Simulation summary

GGA-PBEsol run on Al6P4SbAs (space group Cm) (remark: doubtful) finished: hole mass (harmonic mean over directions) = 0.460 m_e
r2SCAN+rVV10 run on Rb5Sc3Mo2S10 (space group C2/m) finished: density = 3.83 g/cm³, energy above competing phases = 51 meV/atom, cohesive energy = 4.58 eV/atom
GGA-PBEsol run on CaPd3P (space group Pm-3m), wavelength: 800, thickness: 10 finished: least plasma energy over polarisations = 3.42 eV, ratio of the second-greatest to the greatest of the three principal plasma energies = 1, reflectance at 800 nm = 37 %, plasmonic quality −ε1/ε2 at 800 nm = 0.00, lightness L* = 66, redness a* = -1
r²SCAN run on HfMnFe (space group Imma) finished: density = 10.96 g/cm³, energy above competing phases = 59 meV/atom, cohesive energy = 4.92 eV/atom, states at Fermi level = 0.57 per eV per atom
HSE run on Co2I3Cl (space group C2) finished: largest atomic moment = 2.56 μB, magnetisation = 0.00 T, lead of parallel spins over the best other order = -27 meV per magnetic atom
the Bethe-Salpeter equation (on r2SCAN's bands) run on Hg2WO4 (space group I222) finished: binding energy of the lowest singlet exciton by the Bethe-Salpeter equation = 0.341 eV, height of the lowest singlet exciton above the lowest triplet = 411.0 meV
r2SCAN, from the Fermi surface run on Sc2Rh3Zn (space group P-3m1) finished: mean plasma frequency = 4.56 eV
GGA-PBEsol run on KLiTe (space group P4/nmm) finished: elastic constant C33 = 31.63 GPa, elastic constant C44 = 10.88 GPa, Poisson's ratio (Hill average) = 0.251, longitudinal speed of sound in a polycrystal = 3.399 km/s, transverse speed of sound in a polycrystal = 1.961 km/s, elastic Debye temperature = 210.7 K
HSE run on InSeBr (space group C2/m) finished: theoretical least direct gap = 2.37 eV
r²SCAN run on LiLuMgAg (space group F-43m) finished: volume = 20.3 Å³/atom
r²SCAN run on CsTl2Br2Cl (space group I4/mmm) finished: volume = 39.2 Å³/atom
r²SCAN run on TaSiO4 (space group I4_1/amd) finished: density = 7.12 g/cm³, energy above competing phases = 174 meV/atom, cohesive energy = 6.80 eV/atom
r2SCAN+U run on Mn7O12 (space group P-1) finished: largest atomic moment = 4.10 μB, magnetisation = 1.41 T, lead of parallel spins over the best other order = 3 meV per magnetic atom
a calculation of effective masses (r2SCAN on HSE06's structure, without spin-orbit coupling) run on BaSrO2 (space group R-3m) finished: hole mass in the lightest direction = 0.88 mₑ, hole mass in the heaviest direction = 2.16 mₑ, holes' distance to the next band at their edge = 0.35 eV, electrons' least distance to the next band, among the states near their edge = 0.88 eV, holes' least distance to the next band, among the states near their edge = 0.10 eV, distance from the electrons' edge to the other spin's = 0.00 eV
r²SCAN run on BaNi2O2 (space group I4_1/amd) finished: largest atomic moment = 0.88 μB, magnetisation = 0.29 T, size of the spin polarisation at Fermi level = 100 %
r2SCAN+U run on CrNbO4 (space group Cmmm) finished: volume = 10.8 Å³/atom
PBE+D3(BJ) run on Bi2InSbS2Te4 (space group Pm), sheet, 1 layer finished: cleavage energy = 0.41 J/m2
r²SCAN run on Li2ZnSiO4 (space group I-42m) finished: bulk modulus = 109 GPa
r²SCAN run on NbI3 (space group P6_3/mcm) (remark: the magnetic order is undecided) finished: largest atomic moment = 1.17 μB, magnetisation = 0.00 T
PET-OMAD-S+D3(BJ) (machine-learned potential) run on W2MoS3Se3 (space group Cm), 2D sheet, thickness of 2 layers finished: cleavage energy = 0.91 J/m2
r²SCAN run on Li7Ce2Co2 (space group Cmmm) finished: energy of formation = 0.01 eV/atom
r²SCAN run on gamma TiAl, (001) plane strained biaxially by +1.5% (remark: without LO-TO splitting) finished: top optical phonon = 309 cm-1
r²SCAN run on CaNi4Si (space group P-6m2) finished: net moment = 0.00 μB/atom
GGA-PBEsol run on GeSiO4(110) (space group C222_1), slab thickness = 15.2 Å finished: surface electron affinity = 4.41 eV